formula & symmetry & theory & surface energy of the lowest termination of the easiest face [J/m²] & work function of the lowest termination of the easiest face [eV] \\
\hline
SnZrY & P4/nmm & r²SCAN & 0.74 & 2.98 \\
YCCl & C2/m & r2SCAN+rVV10 & 0.11 & 4.54 \\